First-principles data

wurtzite GaP (space group P63mc) by PET-OMat-S+D3(BJ) (machine-learned potential) → conventional cell volume (Z = 2) 80.81 Å³, volume per atom 20.20 Å³
MnCr2GeN (space group I4/mcm) by r2SCAN → conventional cell volume (20 atoms) 239.4 Å³
Ru2As3P (space group Pm) by vdW-DF3-opt2 → conventional cell volume 98.67 Å³, number of formula units Z 1
AlGa2N2As (space group Cm) by HSE06 → conventional cell volume 169.4 Å³, number of formula units Z 2
ZnCu2GeS2Te2 (space group P1) by PBEsol → conventional cell volume (Z = 1) 176.8 Å³
Nb2CuNaO6 (space group C2/m) by r2SCAN → conventional cell volume (40 atoms) 550.0 Å³
SnGaY2 (space group P21/m) by PBEsol → conventional cell volume (8 atoms) 198.9 Å³
ZnSi8P (space group P-3m1) by r2SCAN → conventional cell volume 398.6 Å³, number of atoms in the cell 20
Y2Ag5F12 (space group C2/m) by r2SCAN → conventional cell volume (38 atoms) 598.5 Å³, volume per atom 15.75 Å³
W3VN4 (space group Imm2) by PBEsol → conventional cell volume 154.6 Å³, number of atoms in the cell 16
Cd2SeTe (space group P4/nmm) by PBEsol → conventional cell volume 198.8 Å³, number of formula units Z 2, volume per atom 24.84 Å³
Ta4SrO11 (space group P6322) by r2SCAN → conventional cell volume (Z = 2) 421.9 Å³
AlTa4C3 MAX phase by r2SCAN+D4 → conventional cell volume 203.5 Å³, number of formula units Z 2
TiAlLaSrO6 (space group I-4) by r2SCAN → conventional cell volume 227.4 Å³, number of formula units Z 2
IrLu6O12 (space group R-3) by r2SCAN → conventional cell volume (hexagonal axes) 725.0 Å³, number of atoms in the cell 57
ZnKRbO2 (space group I4mm) by LDA → conventional cell volume (10 atoms) 201.6 Å³
C24H14O4 (space group P-1) by r2SCAN+rVV10 → conventional cell volume (Z = 1) 401.9 Å³
NiCoB2 (space group Pm) by PBEsol → conventional cell volume 30.79 Å³, number of formula units Z 1, volume per atom 7.697 Å³
FeRhSb6 (space group C2/m) by r2SCAN → conventional cell volume (Z = 4) 792.3 Å³
rock-salt LaS (space group Fm-3m) by PBEsol → conventional cell volume (8 atoms) 195.5 Å³
MgSrP2O7 (space group C2) by r2SCAN → conventional cell volume 267.5 Å³, number of atoms in the cell 22, volume per atom 12.16 Å³
Nb2TiSi2 (space group P4/mbm) by PBEsol → conventional cell volume 152.6 Å³, number of atoms in the cell 10, volume per atom 15.26 Å³
AlGa3SbPAs2 (space group Pm) by PBEsol → conventional cell volume 187.3 Å³, number of formula units Z 1, volume per atom 23.41 Å³
VKS2O8 (space group C2/m) by r2SCAN → conventional cell volume (Z = 2) 329.5 Å³
TlBr2Cl (space group Pnna) by r2SCAN+rVV10 → conventional cell volume (16 atoms) 477.3 Å³
rutile TiO2 (space group P42/mnm) by r2SCANh → conventional cell volume (6 atoms) 61.86 Å³
Ba2MnZn2P2O2 (space group I4/mmm) by r2SCAN → conventional cell volume 332.4 Å³, number of formula units Z 2, volume per atom 18.47 Å³
InLiTe2 (space group R-3m) by MACE-MPA-0 (machine-learned potential) → conventional cell volume (hexagonal axes) 331.2 Å³, number of formula units Z 3, volume per atom 27.60 Å³
GaCu2CaGe (space group I4mm) by r2SCAN+D3(BJ) → conventional cell volume 170.1 Å³, number of formula units Z 2
Os2TbSi2 (space group I4/mmm) by MACE-MPA-0 (machine-learned potential) → conventional cell volume 170.6 Å³, number of formula units Z 2
SnHfZn2O6 (space group R3) by SevenNet-0 (machine-learned potential) → conventional cell volume (hexagonal axes, Z = 3) 354.0 Å³
Pd5TiSb (space group P4/mmm) by WC → conventional cell volume 116.0 Å³, number of formula units Z 1, volume per atom 16.57 Å³